Crystal	Symmetry	Functional	Pressure derivative of the highest mode frequency [cm-1/GPa]	Mode Grüneisen parameter of the highest-frequency phonon	Minimum mode Grüneisen parameter γ_min (ω ≥ 50 cm-1)	B0 [GPa]
ScTe	P63/mmc	r2SCAN	6.7	2.09	1.4	68